DFT results

| Compound | Space group | Theory | Lattice energy (E_latt) [kJ mol⁻¹] |
|---|---|---|---|
| C2H2N6 | #14 | r2SCAN+rVV10 | 99.2 |